Calculated properties

Task: estimate the DFT (r2SCAN) result for rhombohedral Al$_{8}$TiHf$_{3}$ (R3m).
Answer: E$_{hull}$ 26 meV atom⁻¹, atomisation energy per atom 4.85 eV per atom, total DOS at the Fermi energy 0.23 per eV per atom, γ$_{band}$ 6.5 mJ/(mol K²), mass density 6.58 g/cm^3 and E$_{form}$ (SOC) -0.476 eV per atom

Task: estimate the PBEsol+DMFT result for TaRuGe (P-6m2).
Answer: electronic specific heat coefficient 3.537 mJ/(mol K²)

Q: What does DFT (r2SCAN) give for Cr3B2 (P4/mbm)?
A: The heat capacity C$_{v}$ at 50 K is 4.0 J/(mol K), the heat capacity C$_{v}$ at 100 K is 27.0 J/(mol K), the heat capacity C$_{v}$ at 200 K is 68.0 J/(mol K), the heat capacity C$_{v}$ at 298 K is 90.5 J/(mol K), the heat capacity C$_{v}$ at 600 K is 114.0 J/(mol K) and the heat capacity C$_{v}$ at 1000 K is 120.5 J/(mol K).

Task: estimate the a learned potential, harmonic, on a structure that the potential relaxed and DFT didn't result for orthorhombic TiCu$_{2}$O$_{3}$ (Pmmn).
Answer: MLIP ratio of the top to the bottom of the first phonon gap (1 if gapless) 1.02, zero-point vibrational energy (ZPVE) from a machine-learning interatomic potential 59.3 meV atom⁻¹ and vibrational entropy at 298 K by a learned potential 152.4 J/(mol K)

Task: estimate the DFT (r2SCAN) result for La2MgNi3Sb4 (P-4m2).
Answer: E$_{hull}$ 90 meV atom⁻¹, atomisation energy per atom 4.09 eV per atom, total DOS at the Fermi energy 0.35 per eV per atom, γ$_{band}$ 8.3 mJ/(mol K²), mass density 7.42 g/cm^3 and E$_{form}$ (SOC) -0.718 eV per atom

Task: estimate the DFT (r2SCAN) result for tetragonal Co$_{4}$YGe$_{6}$ (I-42m).
Answer: E$_{hull}$ 18 meV atom⁻¹, atomisation energy per atom 4.48 eV per atom, total DOS at the Fermi energy 0.40 per eV per atom, γ$_{band}$ 10.4 mJ/(mol K²) and mass density 7.64 g/cm^3

Task: estimate the r2SCAN, harmonic result for tetragonal Ga$_{2}$ZnGeP$_{4}$ (I-4).
Answer: first phonon band gap edge ratio from r2SCAN (upper/lower, 1 when there is no gap) 1.31, ZPVE (r²SCAN) 46.2 meV atom⁻¹ and S$_{vib}$(298 K, r2SCAN) 206.4 J/(mol K)

Task: estimate the DFT (r2SCAN) result for Au2SbP2 (C2/m).
Answer: E$_{hull}$ 0.0 meV atom⁻¹, atomisation energy per atom 3.37 eV per atom, total DOS at the Fermi energy 0.019 per eV per atom, γ$_{band}$ 0.20 mJ/(mol K²), mass density 8.91 g/cm^3 and E$_{form}$ (SOC) -0.135 eV per atom

Task: estimate the PBEsol+DMFT result for trigonal V$_{2}$HfS$_{4}$Se$_{2}$ (P-3m1).
Answer: electronic specific heat coefficient 45.378 mJ/(mol K²)

Task: estimate the DFT (r2SCAN) result for orthorhombic AgTi$_{3}$N (Cmcm).
Answer: E$_{hull}$ 58 meV atom⁻¹, atomisation energy per atom 5.18 eV per atom, total DOS at the Fermi energy 0.78 per eV per atom, γ$_{band}$ 9.15 mJ/(mol K²) and mass density 6.19 g/cm^3

Q: What does PBEsol+DMFT give for tetragonal RhCo$_{4}$Ir$_{3}$ (P4mm) (at p = 6 GPa)?
A: The electronic specific heat coefficient is 108.64 mJ/(mol K²).

Q: What does PBEsol+DMFT give for hexagonal NbS (niobium monosulfide) (P-6m2) ((10-10)-plane biaxial strain: -1%)?
A: The electronic specific heat coefficient is 3.598 mJ/(mol K²).

Q: What does DFT (r2SCAN) give for orthorhombic SnZr$_{2}$Hf$_{3}$ (Cmmm)?
A: The E$_{hull}$ is 91 meV atom⁻¹, the atomisation energy per atom is 5.81 eV per atom, the total DOS at the Fermi energy is 0.66 per eV per atom, the γ$_{band}$ is 9.36 mJ/(mol K²), the mass density is 10.4 g/cm^3 and the E$_{form}$ (SOC) is -0.195 eV per atom.

Task: estimate the PBEsol+DMFT result for tetragonal Al$_{3}$Cr$_{8}$C (P422).
Answer: electronic specific heat coefficient 33.78 mJ/(mol K²)

Q: What does DFT (r2SCAN) give for cubic Ga$_{4}$As$_{3}$P (P-43m)?
A: The heat capacity C$_{v}$ at 50 K is 48.0 J/(mol K), the heat capacity C$_{v}$ at 100 K is 108.8 J/(mol K), the heat capacity C$_{v}$ at 200 K is 165.6 J/(mol K), the heat capacity C$_{v}$ at 298 K is 182.4 J/(mol K), the heat capacity C$_{v}$ at 600 K is 195.2 J/(mol K) and the heat capacity C$_{v}$ at 1000 K is 197.6 J/(mol K).

Task: estimate the DFT (r2SCAN) result for cubic RuMgNd$_{4}$ (F-43m).
Answer: E$_{hull}$ 0.0 meV atom⁻¹, total DOS at the Fermi energy 0.89 per eV per atom, γ$_{band}$ 12.66 mJ/(mol K²) and mass density 6.65 g/cm^3

Q: What does PBEsol+DMFT give for cubic Co$_{2}$TiGe (Fm-3m) ((110)-plane biaxial strain: +2%, cell clamped out of plane)?
A: The electronic specific heat coefficient is 28.332 mJ/(mol K²).

Q: What does DFT (r2SCAN) give for Ag7Zn3 (C2/m)?
A: The E$_{hull}$ is 17 meV atom⁻¹, the atomisation energy per atom is 2.47 eV per atom, the total DOS at the Fermi energy is 0.27 per eV per atom, the γ$_{band}$ is 6.3 mJ/(mol K²) and the mass density is 9.69 g/cm^3.

Task: estimate the DFT (r2SCAN) result for triclinic Sr$_{3}$P$_{4}$O$_{13}$ (strontium tetraphosphate) (P-1).
Answer: lattice vibrational entropy at 50 K 32 J/(mol K), lattice vibrational entropy at 100 K 110 J/(mol K), lattice vibrational entropy at 200 K 256 J/(mol K), lattice vibrational entropy at 298 K 374 J/(mol K), lattice vibrational entropy at 600 K 642 J/(mol K) and lattice vibrational entropy at 1000 K 874 J/(mol K)

Task: estimate the r2SCAN+DMFT at 600 K with a fixed double counting result for Ta2AlC MAX phase (P63/mmc).
Answer: spectral weight on magnetic ions normalised to the total at the poorer edge of the DMFT energy gap, assigned 0 if there is no gap or a broad band sets it 0.00 % and electronic heat capacity coefficient by DMFT 2.96 mJ/(mol K²)
Experiment gives it a Sommerfeld coefficient of 7.08 mJ/(mol K²) (211 MAX phase, low-temperature heat capacity).

Q: What does DFT (r2SCAN) give for monoclinic MnAgS$_{2}$ (C2/m)?
A: The E$_{hull}$ is 28 meV atom⁻¹, the atomisation energy per atom is 3.60 eV per atom, the total DOS at the Fermi energy is 0.22 per eV per atom, the γ$_{band}$ is 2.08 mJ/(mol K²) and the mass density is 4.79 g/cm^3.

Q: What does DFT (r2SCAN) give for Ba3SeO6 (R-3)?
A: The lattice vibrational entropy at 50 K is 36 J/(mol K), the lattice vibrational entropy at 100 K is 96 J/(mol K), the lattice vibrational entropy at 200 K is 192 J/(mol K), the lattice vibrational entropy at 298 K is 267 J/(mol K), the lattice vibrational entropy at 600 K is 421 J/(mol K) and the lattice vibrational entropy at 1000 K is 544 J/(mol K).

Q: What does DFT (r2SCAN) give for orthorhombic Al$_{13}$Ga$_{3}$ (Amm2)?
A: The E$_{hull}$ is 40 meV atom⁻¹, the atomisation energy per atom is 3.41 eV per atom, the total DOS at the Fermi energy is 0.38 per eV per atom, the γ$_{band}$ is 14.4 mJ/(mol K²) and the mass density is 3.61 g/cm^3.

Q: What does DFT (r2SCAN) give for tetragonal CuNiLaSi$_{2}$ (P4/nmm)?
A: The E$_{hull}$ is 0.0 meV atom⁻¹, the atomisation energy per atom is 5.07 eV per atom, the total DOS at the Fermi energy is 0.36 per eV per atom, the γ$_{band}$ is 4.25 mJ/(mol K²) and the mass density is 6.39 g/cm^3.

Q: What does PBEsol+DMFT give for the (100) surface of CaCo2As2 (P4/nmm) (4.0 Å film)?
A: The electronic specific heat coefficient is 27.300 mJ/(mol K²).

Q: What does r2SCAN+rVV10 give for amorphous Si50Ca29B21 oxide (remark: a learned potential made the glass)?
A: The S$_{vib}$ at T = 300 K is 1.90 k_B per atom and the ZPE is 98.7 meV atom⁻¹.

Task: estimate the DFT (r2SCAN) result for cubic Ni$_{6}$Sc$_{12}$Si (Im-3).
Answer: E$_{hull}$ 35 meV atom⁻¹, atomisation energy per atom 4.65 eV per atom, total DOS at the Fermi energy 1.17 per eV per atom, γ$_{band}$ 52.4 mJ/(mol K²) and mass density 4.29 g/cm^3

Task: estimate the PBEsol+DMFT result for tetragonal AgFeO$_{4}$ (I4$_{1}$/a).
Answer: electronic specific heat coefficient 11.604 mJ/(mol K²)

Q: What does PBEsol+DMFT give for the (0001) facet of hexagonal SnCoMg$_{2}$ (P6$_{3}$/mmc) (slab thickness = 8.6 Å)?
A: The electronic specific heat coefficient is 5.656 mJ/(mol K²).

Q: What does DFT (r2SCAN) give for hexagonal GaFe$_{3}$Si$_{2}$ (P6/mmm)?
A: The E$_{hull}$ is 15 meV atom⁻¹, the atomisation energy per atom is 4.57 eV per atom, the total DOS at the Fermi energy is 0.26 per eV per atom, the γ$_{band}$ is 3.66 mJ/(mol K²) and the mass density is 6.01 g/cm^3.

Task: estimate the DFT (r2SCAN) result for amorphous Zr66.7Fe16.6Ni16.6 (remark: a learned potential made the glass).
Answer: S$_{vib}$ at T = 300 K 4.57 k_B per atom and ZPE 25.7 meV atom⁻¹

Task: estimate the DFT (r2SCAN) result for orthorhombic Tm$_{2}$SrO$_{4}$ (Pnma).
Answer: lattice vibrational entropy at 50 K 12.6 J/(mol K), lattice vibrational entropy at 100 K 44.8 J/(mol K), lattice vibrational entropy at 200 K 111.3 J/(mol K), lattice vibrational entropy at 298 K 165.2 J/(mol K), lattice vibrational entropy at 600 K 275.1 J/(mol K) and lattice vibrational entropy at 1000 K 361.9 J/(mol K)